Calculated properties

Q: What does r2SCAN give for Hf₃Zr₄Co₂ (C2/m, #12)?
A: The imaginary dielectric function ε_2 (interband only) at 3 eV is 16 and the imaginary dielectric function ε_2 (interband only) at 5 eV is 8.2.

Task: estimate the r2SCAN result for YScPdPt (Amm2).
Answer: imaginary dielectric function ε_2 (interband only) at 3 eV 11 and imaginary dielectric function ε_2 (interband only) at 5 eV 8.2

Q: What does r2SCAN give for TaNi4Ir (F-43m)?
A: The imaginary dielectric function ε_2 (interband only) at 3 eV is 22 and the imaginary dielectric function ε_2 (interband only) at 5 eV is 11.

Q: What does r2SCAN give for NbZnAl (Amm2, #38)?
A: The imaginary dielectric function ε_2 (interband only) at 0.5 eV is 51, the imaginary dielectric function ε_2 (interband only) at 0.75 eV is 44, the imaginary dielectric function ε_2 (interband only) at 1 eV is 39, the imaginary dielectric function ε_2 (interband only) at 1.25 eV is 33, the imaginary dielectric function ε_2 (interband only) at 1.5 eV is 28 and the imaginary dielectric function ε_2 (interband only) at 2 eV is 25.